DFT results

We ran r²SCAN+rVV10 on La10Ru5Br4 [C2/m] and found that its formation energy per atom is -0.86 eV per atom.
We ran VASP (PBEsol with hybrid band edges) on Si, doped with 10^17.25 cm⁻³ In, grown at 1200 °C and found that its common logarithm of the number of holes per cubic centimeter is 17.05, its log₁₀ of the concentration of compensating charges in cm⁻³ is 13 and its log10 concentration at the solubility limit (at./cm³) is 17.68.